DFT results

| Compound | Theory | Remark | κ_tot at 100 K [W/mK] | κ_tot at 150 K [W/mK] | κ_tot at 200 K [W/mK] | κ_tot at 250 K [W/mK] | κ_tot at 400 K [W/mK] | κ_tot at 500 K [W/mK] |
|---|---|---|---|---|---|---|---|---|
| amorphous Ta74Si26 | r2SCAN | a learned potential made the glass; this method failed its lab check | 1.68 | 2.35 | 3.00 | 3.64 | 5.58 | 6.91 |
| amorphous Zr47Cu31Al13Ni9 | r2SCAN | a learned potential made the glass; this method failed its lab check | 1.90 | 2.66 | 3.39 | 4.10 | 6.20 | 7.61 |